Computed values

crystal & space group & functional & result \\
\hline
Zn5SSe2Te2 & R3m, rhombohedral & r2SCAN & unit cell volume (hexagonal axes) 602.1 Å³; number of atoms in the cell 30 \\
WTi & Cmmm, orthorhombic & PET-OMAD-S (machine-learned potential) & unit cell volume (4 atoms) 62.48 Å³ \\
TlBa5Ge2 & I4/mcm, tetragonal & r2SCAN & unit cell volume 1305 Å³; number of atoms in the cell 32 \\
Cd2Pb2S3Te & Cm, monoclinic & PBEsol & unit cell volume 395.1 Å³; number of atoms in the cell 16 \\